1. Au2MnGeSe4 in I-42m: SCAN (remark: doubtful: it includes the strain energy of another functional's geometry) ΔEf -0.22 eV atom⁻¹
2. BaAuBi3 in Pmn21: r2SCAN+rVV10 ΔEf -0.45 eV atom⁻¹
3. Ba2CaSn6 in P-3m1: DFT-r2SCAN ΔEf -0.54 eV atom⁻¹
4. Na2CdS2 in P3m1, trigonal: BLYP (remark: doubtful: it includes the strain energy of another functional's geometry) ΔEf -1.10 eV atom⁻¹
5. Sc2Pt9Ga in P4/mmm, tetragonal: DFT-PBEsol ΔEf -0.87 eV atom⁻¹
6. CdSn2O2Br2 in C2/m, monoclinic: r2SCAN+rVV10 ΔEf -1.22 eV atom⁻¹
7. CuRh2O6 in Pmn2_1, orthorhombic: DFT-r2SCAN ΔEf -0.75 eV atom⁻¹
8. MnHPO3 in P2_1/c, monoclinic: r2SCAN+U ΔEf -1.97 eV atom⁻¹
9. DyMg2Cu9 in P6_3/mmc, hexagonal: DFT-r2SCAN ΔEf -0.18 eV atom⁻¹
10. Cu2FeV3(PO4)6 in P1, triclinic: r2SCAN+U ΔEf -2.25 eV atom⁻¹
11. ordered RbIBr1.5Cl0.5 in R3m, rhombohedral: PET-MAD-S 1.6 (machine-learned potential) ΔEf -1.23 eV atom⁻¹
12. Nb6Pd7 in R-3m, rhombohedral: PET-OMat-S (machine-learned potential) ΔEf -0.18 eV atom⁻¹
13. KNbB2O6 in Pmn2_1, orthorhombic: HSE06+D3 ΔEf -2.59 eV atom⁻¹
14. V5Cr4Ru in P4/mmm, tetragonal: DFT-r2SCAN ΔEf -0.10 eV atom⁻¹
15. SrLa2Au in P4mm, tetragonal: DFT-r2SCAN ΔEf -0.38 eV atom⁻¹
16. LiMgAlIrO6 in C2, monoclinic: DFT-r2SCAN ΔEf -1.94 eV atom⁻¹
17. wurtz-stannite Cu2HgSiS4: DFT-r2SCAN ΔEf -0.49 eV atom⁻¹
18. RbY(TeO3)2 in Pnma, orthorhombic: r2SCAN+rVV10 ΔEf -2.08 eV atom⁻¹
19. CuBiO4 in I-4, tetragonal: DFT-PBEsol (remark: doubtful: two programs disagree under PBEsol) ΔEf -0.47 eV atom⁻¹
20. BaFe3(PO4)3 in Imma, orthorhombic: r2SCAN+U ΔEf -2.45 eV atom⁻¹
21. SrZn3Al2 in Cmcm, orthorhombic: DFT-r2SCAN ΔEf -0.24 eV atom⁻¹
22. CeReB4 in Pbam, orthorhombic: DFT-r2SCAN ΔEf -0.61 eV atom⁻¹
23. Ti15Sn4WO40 in P-1, triclinic: DFT-r2SCAN ΔEf -2.94 eV atom⁻¹
24. Pt3Ga2Si4 in P4/mbm, tetragonal: DFT-r2SCAN ΔEf -0.50 eV atom⁻¹